Computed values

crystal  space group  method  result
ordered Sr2.5Ca0.5Zn2  P4/mmm  PBEsol  conventional cell volume (10 atoms) 313.2 Å³
BaCaTi2O6  Amm2  r²SCAN  conventional cell volume (20 atoms) 245.0 Å³
Cu3In  P63/mmc  r2SCAN+rVV10  conventional cell volume (8 atoms) 109.1 Å³
Al2O2BrCl  Amm2  r2SCAN+rVV10  conventional cell volume 195.7 Å³; number of formula units Z 2
Co2NiAl3  P3m1  PBEsol  conventional cell volume 76.56 Å³; number of formula units Z 1
InGaAl2N4  Pm  PBE  conventional cell volume 97.49 Å³; number of formula units Z 1
manganese selenide  R-3m  r²SCAN  conventional cell volume (hexagonal axes) 119.6 Å³; number of formula units Z 3
rock-salt tantalum carbide  Fm-3m  MS1  conventional cell volume 88.19 Å³; number of atoms in the cell 8
Ba2CdSeO6  Fm-3m  MACE-MPA-0+D3(BJ) (machine-learned potential)  conventional cell volume (Z = 4) 558.2 Å³
ZrSnO4  Cmmm  r²SCAN  conventional cell volume 150.7 Å³; number of formula units Z 2; volume per atom 12.56 Å³
cadmium sulfide  C2  PET-OMat-S+D3(BJ) (machine-learned potential)  conventional cell volume (12 atoms) 259.5 Å³
Zr5SiSb3  P6_3/mcm  r2SCAN+rVV10  conventional cell volume 374.0 Å³; number of formula units Z 2
Li3La2V4O12  Cmmm  r²SCAN  conventional cell volume (42 atoms) 457.8 Å³; volume per atom 10.90 Å³
Ta2WPt  Ama2  PBEsol  conventional cell volume (Z = 4) 263.3 Å³; volume per atom 16.45 Å³
Sc3GaO  Cmcm  r2SCAN+rVV10  conventional cell volume (Z = 4) 330.2 Å³; volume per atom 16.51 Å³
Ca2AlSb  Amm2  PBEsol  conventional cell volume (Z = 2) 222.1 Å³; volume per atom 27.77 Å³
DyAl2Si  Cmcm  r²SCAN  conventional cell volume 297.6 Å³; number of formula units Z 4
PdS2Cl6  P-1  rev-vdW-DF2  conventional cell volume (9 atoms) 227.2 Å³
La2AlGe6  C2/m  r²SCAN  conventional cell volume 792.7 Å³; number of atoms in the cell 36
Ca6SnO8  Fm-3m  HSE06  conventional cell volume 864.0 Å³; number of formula units Z 4; volume per atom 14.40 Å³
magnesium hafnate  R3c  LDA  conventional cell volume (hexagonal axes) 329.7 Å³; number of atoms in the cell 30
cubic perovskite cesium lead fluoride  -  PBE  conventional cell volume (Z = 1) 118.5 Å³; volume per atom 23.70 Å³
calcite calcium carbonate  -  PW91  conventional cell volume (hexagonal axes) 377.7 Å³; number of formula units Z 6
Ca4Sb6O19  I23  r²SCAN  conventional cell volume 790.0 Å³; number of formula units Z 2
palladium(II) bromide  C2/c  rev-vdW-DF2  conventional cell volume (Z = 4) 327.5 Å³
LaPtAl  P2_1/c  r²SCAN  conventional cell volume 268.8 Å³; number of atoms in the cell 12; volume per atom 22.40 Å³
CdZnO2  P4/mmm  PBEsol  conventional cell volume 46.42 Å³; number of formula units Z 1
AuCdAlTe3  Cm  vdW-DF-cx  conventional cell volume 385.2 Å³; number of atoms in the cell 12; volume per atom 32.10 Å³
LiAg2SbS4  I-4  HSE06  conventional cell volume 376.2 Å³; number of atoms in the cell 16; volume per atom 23.51 Å³
moncheite (platinum ditelluride)  -  PBE+D3(BJ)  conventional cell volume 72.47 Å³; number of atoms in the cell 3
BaSnS3  P6_3/mmc  PET-OMAD-S (machine-learned potential)  conventional cell volume (Z = 2) 251.6 Å³
Nb3SeS8  C2/m  r2SCAN+D3(BJ)  conventional cell volume 478.2 Å³; number of formula units Z 2